First-principles data

BiInSi2Te6 (P312) by r2SCAN+rVV10 -> net magnetic moment 0.0 μB/atom
monoclinic CaKPS4 (P21/m) by r2SCAN+rVV10 -> mean Bader basin volume (K) 21.2 Å³, mean Bader basin volume (Ca) 13.6 Å³, mean Bader basin volume (P) 9.7 Å³, mean Bader basin volume (S) 31.4 Å³
tetragonal PtTi2V (P42/mmc) by r2SCAN meta-GGA -> states at the Fermi level per eV per atom of its element (Ti 3d) 1.03, states at the Fermi level per eV per atom of its element (V 3d) 1.00, states at the Fermi level per eV per atom of its element (Pt 5d) 0.25
orthorhombic Fe2Sc8Zn (Imm2) by r2SCAN meta-GGA -> largest spin moment within a sphere 2.37 μB, best other order less best altermagnet -13 meV per magnetic atom
amorphous Si75Zr25 oxynitride with 59% N by r2SCAN+rVV10 (remark: a learned potential made the glass) -> electronic dielectric constant 4.07, static dielectric constant 11.5
hexagonal In3La3PtRh2 (P-62m) by r2SCAN meta-GGA -> interband ε2 (0.5 eV) 82, interband ε2 (0.75 eV) 48, interband ε2 (1 eV) 27, interband ε2 (1.25 eV) 22, interband ε2 (1.5 eV) 23, interband ε2 (2 eV) 20
triclinic Fe2O14P4Pb (P-1) by r2SCAN+U -> mean electron effective mass 13.00 m_e
Sc6IrCo5 (Cmmm) by DFT (PBEsol) -> volume 15 Å³/atom
triclinic C20H36N2O4 (P-1) by r2SCAN+SOC -> valence spin splitting 0.00 meV, valence spin splitting coefficient α 0.00 eV Å, conduction spin splitting 0.00 meV, conduction spin splitting coefficient α 0.00 eV Å
bixbyite In2O3, complex formed by F replacing O and an In vacancy by r2SCAN meta-GGA (remark: the host may rearrange around F_O–v_In(+1)) -> binding energy (positive if they attract) (F_O(+1) + v_In(0) → F_O–v_In(+1)) 0.86 eV
Y2PoSe2 (Immm) by r2SCAN shifted to the HSE06 gap+SOC -> refractive index at long wavelengths 2.72, electronic permittivity 7.41, refractive index at 589 nm 3.63, birefringence at long wavelengths 0.337, birefringence at 589 nm 1.274, onset of direct absorption at 1 per μm 2.08 eV
InS2Tl-III (P63/mmc), holes by HSE06+SOC -> Seebeck coefficient at 900 K (doping 1e+18 per cm³) 400 μV/K, Seebeck coefficient at 900 K (doping 1e+19 per cm³) 397 μV/K, Seebeck coefficient at 900 K (doping 1e+20 per cm³) 207 μV/K
KCr(SO4)2 (P-3) by r2SCAN+SOC -> orbital moments (spins along c, Cr) -0.028 μB, orbital moments (spins along a, Cr) -0.028 μB
D022 Al3Nb by r2SCAN meta-GGA -> field gradient Vzz (Nb) -8.81 ×10²¹ V/m², field gradient's asymmetry (Nb) 0.00, quadrupole coupling size (Nb) 68.2 MHz, highest NQR line (Nb) 11.4 MHz
triclinic F8Hg2Zn (P-1) by r2SCAN+rVV10 -> sizes of spin moments (with spin-orbit coupling, Hg) 0.28 μB, sizes of spin moments (with spin-orbit coupling, F) 0.13 μB
Mg15ZnO16 (P4/mmm), electrons by HSE06+SOC -> highest power factor over relaxation time (300 K) 2.5 ×10¹⁰ W/(m K² s), highest power factor over relaxation time (600 K) 6.9 ×10¹⁰ W/(m K² s), highest power factor over relaxation time (900 K) 12 ×10¹⁰ W/(m K² s)
Fe77B23 metallic glass (at.%) by r2SCAN meta-GGA (remark: a learned potential made the glass) -> harmonic heat capacity (500 K) 0.512 J/(g K), harmonic heat capacity (600 K) 0.522 J/(g K)
hexagonal AuC2InNb4 (P-6m2) by r2SCAN meta-GGA -> field gradient Vzz (In) -23.1 ×10²¹ V/m², field gradient's asymmetry (In) 0.00, quadrupole coupling size (In) 430 MHz, highest NQR line (In) 71.7 MHz
hexagonal Co5Si3 (P63/mcm) by r2SCAN meta-GGA -> density of states within about 0.4 eV of the Fermi level 0.638 states/eV per atom, spin polarisation near the Fermi level -52.08 %, largest spin moment on one atom 1.091 μB
melilite-type Be2Ho2O7Si, at a temperature of 600 K by r2SCAN meta-GGA -> lattice thermal conductivity within one 100 nm grain (a) 3.1 W/(m K), lattice thermal conductivity within one 100 nm grain (b) 3.1 W/(m K), lattice thermal conductivity within one 100 nm grain (c) 2.3 W/(m K)
trigonal O6SrWZr (P-31c) by r2SCAN meta-GGA -> distance to the next valence band 0.00 eV
MgAlON (Pca21) by r2SCAN meta-GGA -> mean Bader charge (Mg) 1.72 e, mean Bader charge (Al) 2.50 e, mean Bader charge (O) -1.75 e, mean Bader charge (N) -2.47 e
Ti2Fe3Al (P63/mmc) by r2SCAN meta-GGA -> net magnetic moment 0.6 μB/atom
AgSnVO5 (C2/c) by r2SCAN meta-GGA -> volume 13 Å³/atom